DFT results

Si5C (P-3m1, No. 164), neutral Si vacancy (V_Si) (site 2 of 5), 36-atom supercell, Si-rich conditions
functional: MS2
remark: doubtful: it includes the strain energy of another functional's geometry
formation energy E_f: 2.79 eV

La6Rh2CoPt (R3), neutral Rh vacancy (next to 1 Co and 6 La), 30-atom cell, from the pure elements
functional: PET-OMat-S (machine-learned potential)
formation energy E_f: 1.57 eV

TaP (I4_1md, No. 109), neutral Al interstitial defect (Al_i), 36-atom supercell, P-rich conditions
functional: rev-vdW-DF2
remark: doubtful: it includes the strain energy of another functional's geometry
formation energy E_f: 3.59 eV

BaGa2O4 (Ama2, No. 40), neutral Ga vacancy (V_Ga), 42 atoms per supercell, pure elements as reference
functional: HSE
formation energy E_f: 8.58 eV

HgZn2SSe2 (P3m1, No. 156), neutral S-on-Se antisite defect (S_Se) (next to 1 Hg and 3 Zn), 24 atoms per supercell, pure elements as reference
functional: r2SCAN+SOC
formation energy E_f: -0.13 eV

ordered InAs0.75Sb0.25 (I-42m, No. 121), neutral As-on-Sb antisite defect (As_Sb), 32 atoms per supercell, pure elements as reference
functional: rMS-RPBEl
remark: doubtful: it includes the strain energy of another functional's geometry
formation energy E_f: -0.36 eV

Sr5Cu2O8 (I4/mmm), neutral Sr vacancy (site 2 of 2), 45-atom cell, from the pure elements
functional: r2SCAN+D4
formation energy E_f: 8.04 eV

Sn3GeS2Se6 (P3m1), neutral Ge-on-S antisite (site 1 of 2), 36-atom cell, from the pure elements
functional: r2SCAN+D3(BJ)
formation energy E_f: 3.07 eV

Cs5H4Br (C2/m), neutral Cs vacancy (next to 6 H), 30-atom cell, from the pure elements
functional: GGA-PBEsol
formation energy E_f: 2.64 eV

La3B2N4 (Immm, No. 71), neutral La vacancy (V_La), Wyckoff 2a, (x, y, z) = (0, 0, 0), La-rich chemical potentials
functional: r²SCAN
formation energy E_f: 4.17 eV

BaMo3Te3 (P6_3/m, No. 176), neutral Ba vacancy (V_Ba), Ba-rich regime
functional: r2SCAN+rVV10
formation energy E_f: 2.50 eV

Y2BiO2 (I4/mmm, No. 139), neutral O vacancy (V_O), O-rich regime
functional: r²SCAN
formation energy E_f: 6.40 eV

BaSnZnSb2 (Cc, No. 9), neutral Sn-on-Zn antisite defect (Sn_Zn), 30 atoms per supercell, pure elements as reference
functional: GGA-PBEsol
formation energy E_f: 0.64 eV

Y5Ge3 (Fmmm, No. 69), neutral C interstitial defect (C_i), 32-atom supercell, Y-rich conditions
functional: N12
remark: doubtful: it includes the strain energy of another functional's geometry
formation energy E_f: 0.70 eV